Computed values

Ca7Si16O39 (space group R-3) | an optimally tuned hybrid | calculated bandgap: 9.1 eV
Pt2ZrS5Se (space group Cm) | DSH | calculated bandgap: 1.2 eV